DFT results

When TiSn2S2Se4 (C2/m) is calculated with rVV10, the computed Eg is 0.00 eV.
We ran HSE06 hybrid DFT on Cu3C (P6322) and found that its computed Eg is 0.00 eV.
When InGaPSb (R3m) (uniaxially strained by +1.2% along [0001]) is calculated with r2SCAN meta-GGA, the computed Eg is 0.00 eV.
When K2Na2IO6 (C2/m) is calculated with HSE06 hybrid DFT, the computed Eg is 1.16 eV.
We ran optB88-vdW on La2Ru3CoPb4 (P-4m2) and found that its computed Eg is 0.00 eV.
We ran HSE06 hybrid DFT on Rb4MgCl6 (R-3c) and found that its computed Eg is 6.24 eV.
When CdGeN2 (Pna21) is calculated with DD-r²SCANH with spin-orbit coupling, the computed Eg is 2.56 eV.
We ran HSE06 hybrid DFT on K2TlVSe4 (I-42m) (-1% uniaxial strain along [001]) and found that its computed Eg is 2.23 eV.